Ba3Ca3Mg2 [C2/m] by DFT-r2SCAN -> conventional cell volume (16 atoms) 723.0 Å³
Ba4SrTiNb2O12 [R-3m] by DFT-r2SCAN -> cell volume V (hexagonal axes, 60 atoms) 895.2 Å³
Ge2Te3 [R-3m] by DFT-r2SCAN -> unit cell volume (hexagonal axes, Z = 3) 429.0 Å³
Ag3BiS2Te2 [C2] by DFT-PBEsol -> volume of the conventional unit cell 448.0 Å³, number of atoms in the cell 16, volume per atom 28.00 Å³
H3Se2 [P1] by DFT (LDA) -> unit cell volume (10 atoms) 143.1 Å³
bismuth monoselenide (BiSe) [P6_3/mmc] by DFT (LDA) -> volume of the unit cell 106.3 Å³, number of formula units Z 2, volume per atom 26.57 Å³
La2Ti2Ge2O11 [C2/m] by DFT-r2SCAN -> cell volume V (34 atoms) 397.8 Å³, volume per atom 11.70 Å³
LaGaO [P4/nmm] by DFT-r2SCAN -> unit-cell volume (6 atoms) 132.3 Å³
Pt3ZnPbSb [P2_1/m] by DFT-r2SCAN -> cell volume 236.7 Å³, number of atoms in the cell 12
Mg3Cd2O5 [Immm] by r2SCAN+D3(BJ)-ATM -> unit cell volume 215.7 Å³, number of formula units Z 2
RbSrMgIn [F-43m] by BEEF-vdW -> unit cell volume (16 atoms) 650.6 Å³
WAlS4 [C2/m] by DFT-PBEsol -> conventional cell volume (24 atoms) 424.0 Å³
ScZr3Sn2 [P-4m2] by MACE-MPA-0 (machine-learned potential) -> unit-cell volume 138.0 Å³, number of atoms in the cell 6
RbGdW2O8 [C2/c] by r2SCAN+U -> unit cell volume 653.3 Å³, number of atoms in the cell 48, volume per atom 13.61 Å³
Cd3As2O8 [P-1] by DFT-HSE06 -> volume of the conventional unit cell (Z = 1) 191.2 Å³
LaAuAl [C2/m] by HSEsol -> unit cell volume 295.0 Å³, number of atoms in the cell 12, volume per atom 24.58 Å³
CdGeN2 [I-42d] by DFT-HSE06 -> volume of the conventional unit cell 207.9 Å³, number of atoms in the cell 16, volume per atom 12.99 Å³
K14Mn2O9 [P-3] by PBE+U -> volume of the conventional unit cell 535.5 Å³, number of atoms in the cell 25, volume per atom 21.42 Å³
SrPtAs [I4_1md] by AM05 -> volume of the conventional unit cell 273.0 Å³, number of formula units Z 4
Ra3In4O9 [R-3m] by DFT-r2SCAN -> unit cell volume (hexagonal axes) 760.3 Å³, number of formula units Z 3, volume per atom 15.84 Å³
RuIr2Zn [P-6m2] by DFT-PBE -> conventional cell volume 56.76 Å³, number of atoms in the cell 4
Sn3S3Se2Te [P3m1] by rVV10 -> unit-cell volume (9 atoms) 232.4 Å³, volume per atom 25.83 Å³
polarite (Pd2PbBi) by DFT-r2SCAN -> volume of the unit cell 677.1 Å³, number of formula units Z 8
SrCaTi2O6 [P4/mmm] by MACE-MPA-0 (machine-learned potential) -> volume of the unit cell 120.1 Å³, number of formula units Z 1, volume per atom 12.01 Å³
rock salt rubidium iodide [Fm-3m] by DFT-PBEsol -> volume of the conventional unit cell 388.9 Å³, number of formula units Z 4
Y3CuAs2O2 [Pnma] by r2SCAN+rVV10 -> conventional cell volume 583.4 Å³, number of formula units Z 4
KVI3 [P6_3/mmc] by B3LYP (remark: not the ground state) -> cell volume 422.5 Å³, number of formula units Z 2
BaCuNiAs2 [I-4m2] by MACE-MPA-0 (machine-learned potential) -> cell volume (10 atoms) 208.6 Å³
half-Heusler LiAlSi by DFT-r2SCAN -> unit cell volume (Z = 4) 207.1 Å³
In5AlP6 [Pmm2] by DFT-PBEsol -> volume of the unit cell (12 atoms) 293.7 Å³, volume per atom 24.47 Å³
Li2TiO3 [Immm] by DFT-PBEsol -> cell volume 101.9 Å³, number of formula units Z 2, volume per atom 8.493 Å³
Sc3AlN4 [P2_1/m] by PET-OMat-S+D3(BJ) (machine-learned potential) -> unit cell volume 168.1 Å³, number of atoms in the cell 16